Compound & Symmetry & Case & Theory & Remark & Result \\
\hline
TbPO4 & I41/amd & Zr on Tb's site & r2SCAN with HSE06 band edges & - & unpaired electron count excluding 4f shells at charge +1 0.00; unpaired electron count excluding 4f shells at charge 0 1; unpaired electron count excluding 4f shells at charge -1 2 \\
SrAu2O4 & I41/a & Gd on Sr's site & r2SCAN with HSE06 band edges & further charges may be stable & unpaired electron count excluding 4f shells at charge +1 0.00; unpaired electron count excluding 4f shells at charge 0 1 \\